DFT results

With LDA, we obtain for the Ti-Ag-Au compound Ti2AgAu (Pmm2) (3 + 3 superlattice) (remark: doubtful: the result may owe much to the strain of another method's geometry) a maximum atom-resolved spin moment of 0.645 Bohr magnetons.
With DD-PBE0, we obtain for Zr substituting for Al (site 2 of 2) in CaAl2O4 (P21/m) (1 in 8) (remark: doubtful: differences from other cells or methods may come from unequal k-meshes, smearings or other settings) a maximum atom-resolved spin moment of 0.382 Bohr magnetons.